DFT results

1. TlCrICl₂ (P4mm, No. 99): r²SCAN net moment 0.80 μB/atom
2. Ba₄Fe₃CrO₈ (P4/mmm, No. 123): r²SCAN net moment 0.00 μB/atom
3. Ca₃PbTi₄O₁₂ (Pm, No. 6): r²SCAN+rVV10 net moment 0.00 μB/atom
4. LaFeNi₄ (P6₃/mmc, No. 194): r²SCAN net moment 0.73 μB/atom
5. Ba₃In₂UO₉ (P-3m1, No. 164): r²SCAN+rVV10 net moment 0.00 μB/atom
6. SrHgF3 (I4/mmm): r²SCAN net moment 0.00 μB/atom
7. Li₂AgSb (F-43m, No. 216): r²SCAN net moment 0.00 μB/atom
8. TlCrSe₂ (R3m, No. 160): r²SCAN net moment 0.75 μB/atom